First-principles data

## Ag<sub>3</sub>AmSe<sub>3</sub> (R-3, #148)
DFT-r2SCAN results
band centre from the Fermi level (filled shells, Se 4p): -2.91 eV

## Hf<sub>4</sub>V<sub>2</sub>Ga<sub>3</sub>C<sub>3</sub> (C2/c, #15)
DFT-r2SCAN results
band centre from the Fermi level (filled shells, Ga 4p): -2.89 eV
electrons per atom (filled shells, C 2p): 3.3
band centre from the Fermi level (filled shells, C 2p): -3.93 eV